formula	symmetry	functional	result
SiSSe	Ima2	HSE06+D3	volume of the conventional unit cell (12 atoms) 339.9 Å³
AgPd2Sn	P4/mmm	PET-OMAD-S (machine-learned potential)	volume of the conventional unit cell 65.25 Å³; number of formula units Z 1
AgAu4Sb	Cmmm	DFT (r2SCAN)	volume of the conventional unit cell 226.4 Å³; number of atoms in the cell 12
SbB7N8	P-6m2	PBE+D3(BJ)	volume of the conventional unit cell (Z = 1) 171.2 Å³
FeZn13	C2/m	PET-OMat-S (machine-learned potential)	volume of the conventional unit cell 411.7 Å³; number of atoms in the cell 28
In3GaSe3S	Cm	rev-vdW-DF2	volume of the conventional unit cell (16 atoms) 444.3 Å³
Ti12In2SnSi	P-6m2	MACE-MPA-0 (machine-learned potential)	volume of the conventional unit cell (16 atoms) 277.9 Å³; volume per atom 17.37 Å³
iron digermanide	P4_2/mnm	SevenNet-l3i5 (machine-learned potential)	volume of the conventional unit cell 104.9 Å³; number of atoms in the cell 6